First-principles data

[r²SCAN+U] tetragonal Cr1 Ge1 Mn1 O6 in P42nm, for T = 300 K: 50% thermal conductivity accumulation frequency at 100 nm grain size = 148 cm-1, 90% thermal conductivity accumulation frequency at 100 nm grain size = 307 cm-1
[r2SCAN meta-GGA] orthorhombic La1 N1 O1 Sr1 in Pmma, for T = 600 K: 50% thermal conductivity accumulation frequency at 100 nm grain size = 65 cm-1, 90% thermal conductivity accumulation frequency at 100 nm grain size = 168 cm-1